Calculated properties

* a-As15Se85: r2SCAN+rVV10 (remark: a learned potential made the glass) harmonic c_V at 100 K 0.229 J/(g K), harmonic c_V at 150 K 0.268 J/(g K), harmonic c_V at 200 K 0.287 J/(g K), harmonic c_V at 250 K 0.298 J/(g K), harmonic c_V at 300 K 0.304 J/(g K), harmonic c_V at 400 K 0.310 J/(g K)
* monoclinic BaCr(AsO4)2 [C2/m, No. 12]: r2SCAN+U shifted to the HSE06 gap refractive index at 589 nm at 13° to the c axis 1.92, 589 nm refractive index along an indicatrix axis inclined at 14° to b 1.94, n(589 nm) nearly ⊥ bc 2.23
* tetragonal Cu2GaSbSe4 [I-42m, No. 121]: DFT (PBEsol) lowest optical phonon frequency at Γ (imaginary shown as negative) 27.35 cm⁻¹
* KH [Fm-3m]: optB86b-vdW ΔH_f -0.30 eV atom⁻¹; vs observed: formation enthalpy = -57.7 kJ/mol (rock-salt, 298 K)
* tetragonal lanthanum rhodium platinum antimonide (La2RhPt3Sb4) [P-4m2, No. 115]: r2SCAN meta-GGA partial DOS of La 5d states at E_F per eV and La atom 0.45, partial DOS of La 4f states at E_F per eV and La atom 0.080, partial DOS of Rh 4d states at E_F per eV and Rh atom 0.74, partial DOS of Pt 5d states at E_F per eV and Pt atom 0.22, partial DOS of Sb 5s states at E_F per eV and Sb atom 0.046, partial DOS of Sb 5p states at E_F per eV and Sb atom 0.26
* trigonal Mg2Al2Te2Se3 [P-3m1, No. 164]: r2SCAN+rVV10 calculated E_g 2.20 eV
* orthorhombic V3Ru intermetallic [Cmcm, No. 63]: PET-OMAD-S (machine-learned potential) ΔH_f -0.29 eV atom⁻¹
* orthorhombic Co2GeAs(101) surface [Pmn21, No. 31]: RPBE hydrogen adsorption energy calculated with the RPBE functional -0.20 eV
* V2(PO4)3 [P-1]: r2SCAN+U N_V (300 K) 7.8e+20 cm⁻³, E(VB) − E(VB−1) in the spin channel of the valence-band maximum 0.12 eV, energy separation between the spin-up and spin-down valence-band maxima 1.02 eV
* Ruddlesden-Popper K3Zn2F7(001) surface, top layer F, then K, from the bulk band edges: HSE06 hybrid DFT surface EA 0.34 eV
* tetragonal AcCmV2O8 [I-4m2, No. 119]: r2SCAN meta-GGA average Bader volume of Ac 20.3 Å³, average QTAIM atomic volume of Cm 17.2 Å³, average Bader volume of V 7.6 Å³, average Bader volume of O 16.4 Å³
* rhombohedral Ba6SrZr(BO3)6 [R-3, No. 148], substitutional nickel on the zirconium site: HSE06 hybrid DFT (remark: further charges may be stable) transition level ε(0/1−) measured from the VBM 0.94 eV, transition level ε(0/1−) measured down from the CBM 4.94 eV, transition level ε(1−/2−) measured from the VBM 1.38 eV, transition level ε(1−/2−) measured down from the CBM 4.49 eV, transition level ε(2−/3−) measured from the VBM 5.32 eV, transition level ε(2−/3−) measured down from the CBM 0.55 eV
* monoclinic Al5Si18C20PN4 [Pm, No. 6]: HSEsol E_compound − E_competing phases 46 meV per atom
* cubic cesium lithium cerium fluoride (Cs2LiCeF6) [Fm-3m, No. 225]: HSE06 hybrid DFT max. abs. magnetic moment per Ce atom (within atomic spheres) 0.93 μB
* Hf4CN [Cmmm]: r2SCAN+rVV10 median-to-maximum ratio of the plasma frequencies along the three principal axes 0.75, solar absorptance of a flat surface 51 %, luminous transmittance in daylight (10 nm film) 35 %, plasmonic quality factor −ε_1/ε_2 at 1064 nm 0.00, R(1064 nm) 55 %, difference in %R between polarizations (λ = 1064 nm) 16 points
* trigonal mercury arsenide (HgAs) [P-3m1, No. 164]: HSE06 hybrid DFT calculated E_g 0.53 eV